1. AuGaS2 (Cc): r2SCAN volume of the conventional unit cell (16 atoms) 351.2 Å³
2. Cu2MgSiS4 (Pmn21): r2SCAN+rVV10 cell volume 295.0 Å³, number of formula units Z 2
3. PdCo8 (I4/mmm): r2SCAN+rVV10 cell volume 202.0 Å³, number of atoms in the cell 18
4. TlCl (Cmcm): optB86b-vdW unit cell volume (Z = 4) 240.1 Å³
5. La2VAsO8 (I-4m2): PET-MAD-S 1.6 (machine-learned potential) conventional cell volume 361.8 Å³, number of formula units Z 2
6. CaMg3Nb5 (Pmma): r2SCAN volume of the unit cell 1547 Å³, number of atoms in the cell 72, volume per atom 21.48 Å³
7. Rb3Pd2Au5 (Cmmm): r2SCAN unit cell volume 534.2 Å³, number of formula units Z 2
8. Mo3Co (P4/mmm): PBEsol volume of the conventional unit cell 56.75 Å³, number of formula units Z 1
9. NaGaAlSnAs3 (R3m): r2SCAN unit-cell volume (hexagonal axes, 21 atoms) 544.1 Å³
10. W2RuNi (P4/mmm): r2SCAN unit cell volume (4 atoms) 55.79 Å³
11. LiZn2 (P6/mmm): PBE+D3(BJ) cell volume V 42.48 Å³, number of formula units Z 1
12. Sb2TeSe2 (R-3m): r2SCAN+rVV10 unit cell volume (hexagonal axes, 15 atoms) 434.1 Å³
13. zinc-blende ZnSe (F-43m): PBE unit cell volume 189.6 Å³, number of atoms in the cell 8
14. Li2LaIn (Fm-3m): r2SCAN volume of the conventional unit cell (16 atoms) 360.3 Å³
15. Ta4TiV3Fe4 (P2/m): PBEsol unit cell volume 163.5 Å³, number of formula units Z 1
16. AuCuIn (F-43m): PBEsol unit-cell volume 234.9 Å³, number of formula units Z 4, volume per atom 19.58 Å³